Q: What does PBE+D4 give for cubic Na3LiCl4 (Pm-3m, #221) (remark: doubtful: the cell and its end members may not have kept one structure)?
A: The mixing energy relative to LiCl and NaCl in the Fm-3m structure is 26.54 meV/atom.